CdZnSe2 (R3m) by PET-OMAD-S+D3(BJ) (machine-learned potential) => cell volume (hexagonal axes, 12 atoms) 292.5 Å³
LiLu2RuO6 (No. 14) by HSE06 => cell volume 218.9 Å³, number of atoms in the cell 20